DFT results

Formula; Symmetry; Functional; Remark; Net magnetic moment [μB per formula unit]
GaFeZr₂C; P4/mmm; r²SCAN; not the ground state; 2.44
CsCl-type RhGd; -; r2SCAN0; -; 6.87
V₂TlRbCl₈; R3̄; r2SCAN+U+rVV10; -; 4.00
Li3NbO4; I-42m; r²SCAN; -; 0.00
Ca₃Mg₂FeC₆O₁₈; P1̄; r2SCAN+U; -; 0.00
Ti2VWMn4; R-3m; r²SCAN; "doubtful; another spin order may be lower"; 0.66
Rh₂GdSi₂; I4/mmm; revPBE+D3; in its own antiferromagnetic order; 0.00
ScZr2Ir3SnTe2; Cm; r2SCAN+rVV10; -; 0.00